crystal  symmetry  method  result
C15H15ClN4O4  No. 2  r²SCAN+rVV10  principal component of the electric field gradient at the chlorine site 36.0 ×10²¹ V/m²; ηQ(Cl) 0.15; Cl NQCC (absolute value) 71.1 MHz; maximum chlorine nuclear quadrupole resonance (NQR) frequency 35.7 MHz
MoCs2Br5Cl  No. 42  r²SCAN+U+rVV10  principal component of the electric field gradient at the cesium site 2.56 ×10²¹ V/m²; ηQ(Cs) 0.20; Cs NQCC (absolute value) 0.212 MHz; maximum cesium nuclear quadrupole resonance (NQR) frequency 0.045 MHz; principal component of the electric field gradient at the molybdenum site -14.0 ×10²¹ V/m²; ηQ(Mo) 0.17
PdNi3TiZr2As4  No. 6  r2SCAN meta-GGA  principal component of the electric field gradient at the titanium site -2.18 ×10²¹ V/m²; ηQ(Ti) 0.75; Ti NQCC (absolute value) 13.0 MHz; maximum titanium nuclear quadrupole resonance (NQR) frequency 2.63 MHz
K2ScPaSe4  P2/m  r²SCAN+rVV10  principal component of the electric field gradient at the scandium site -0.36 ×10²¹ V/m²; ηQ(Sc) 0.23; Sc NQCC (absolute value) 1.93 MHz; maximum scandium nuclear quadrupole resonance (NQR) frequency 0.412 MHz
Ga3PtBa  No. 63  r2SCAN meta-GGA  principal component of the electric field gradient at the barium site 4.84 ×10²¹ V/m²; ηQ(Ba) 0.02; Ba NQCC (absolute value) 27.6 MHz; maximum barium nuclear quadrupole resonance (NQR) frequency 13.8 MHz
Bi3Y5  No. 193  r²SCAN+rVV10  principal component of the electric field gradient at the bismuth site 15.3 ×10²¹ V/m²; ηQ(Bi) 0.31; Bi NQCC (absolute value) 156 MHz; maximum bismuth nuclear quadrupole resonance (NQR) frequency 25.8 MHz
Zn3Mg2La  No. 191  r2SCAN meta-GGA  principal component of the electric field gradient at the lanthanum site -1.74 ×10²¹ V/m²; ηQ(La) 0.00; La NQCC (absolute value) 8.66 MHz; maximum lanthanum nuclear quadrupole resonance (NQR) frequency 1.86 MHz; principal component of the electric field gradient at the magnesium site -0.81 ×10²¹ V/m²; ηQ(Mg) 0.00
Ba3CaCu  Pm-3m  r2SCAN meta-GGA  principal component of the electric field gradient at the barium site -4.95 ×10²¹ V/m²; ηQ(Ba) 0.00; Ba NQCC (absolute value) 28.3 MHz; maximum barium nuclear quadrupole resonance (NQR) frequency 14.1 MHz; principal component of the electric field gradient at the calcium site 0.00 ×10²¹ V/m²; principal component of the electric field gradient at the copper site 0.00 ×10²¹ V/m²
AgAc2RbS4  No. 63  r²SCAN+rVV10  principal component of the electric field gradient at the actinium site 6.66 ×10²¹ V/m²; ηQ(Ac) 0.22
CaCu2O4  I41/amd  r2SCAN meta-GGA  principal component of the electric field gradient at the calcium site -6.06 ×10²¹ V/m²; ηQ(Ca) 0.00; Ca NQCC (absolute value) 5.98 MHz; maximum calcium nuclear quadrupole resonance (NQR) frequency 1.28 MHz; principal component of the electric field gradient at the copper site -14.7 ×10²¹ V/m²; ηQ(Cu) 0.20
TbAuGe  P63mc  r2SCAN meta-GGA  principal component of the electric field gradient at the germanium site 3.20 ×10²¹ V/m²; ηQ(Ge) 0.00; Ge NQCC (absolute value) 15.2 MHz; maximum germanium nuclear quadrupole resonance (NQR) frequency 2.53 MHz
PtNi6Ca3C2  No. 166  r2SCAN meta-GGA  principal component of the electric field gradient at the nickel site -2.43 ×10²¹ V/m²; Ni NQCC (absolute value) 9.51 MHz; maximum nickel nuclear quadrupole resonance (NQR) frequency 4.76 MHz; ηQ(C) 0.00
FrSF5  No. 62  r2SCAN meta-GGA  principal component of the electric field gradient at the francium site 7.88 ×10²¹ V/m²; ηQ(Fr) 0.72; principal component of the electric field gradient at the sulfur site -13.8 ×10²¹ V/m²; ηQ(S) 0.00; S NQCC (absolute value) 23.1 MHz; maximum sulfur nuclear quadrupole resonance (NQR) frequency 11.6 MHz
Rb3BS3  No. 14  r²SCAN+rVV10  principal component of the electric field gradient at the boron site 2.31 ×10²¹ V/m²; ηQ(B) 0.05; B NQCC (absolute value) 2.27 MHz; maximum boron nuclear quadrupole resonance (NQR) frequency 1.13 MHz
BePbSiO4  No. 8  r2SCAN meta-GGA  principal component of the electric field gradient at the lead site -17.4 ×10²¹ V/m²; ηQ(Pb) 0.10; principal component of the electric field gradient at the beryllium site -0.111 ×10²¹ V/m²; ηQ(Be) 0.54; Be NQCC (absolute value) 0.142 MHz; maximum beryllium nuclear quadrupole resonance (NQR) frequency 0.074 MHz
EuAg  Pnma  r2SCAN meta-GGA  principal component of the electric field gradient at the europium site 5.69 ×10²¹ V/m²; ηQ(Eu) 0.62; Eu NQCC (absolute value) 124 MHz; maximum europium nuclear quadrupole resonance (NQR) frequency 35.0 MHz; principal component of the electric field gradient at the silver site 4.90 ×10²¹ V/m²; ηQ(Ag) 0.93